cubic AgTe₃ (silver telluride) (space group Im3̄m) was studied in G₀W₀@r2SCAN, where its inelastic mean free path of electrons at 5 eV by G0W0 equals 3.9 nm, its lifetime of holes at 2 eV by G0W0 equals 4.3 fs and its inelastic mean free path of holes at 2 eV by G0W0 equals 4.1 nm.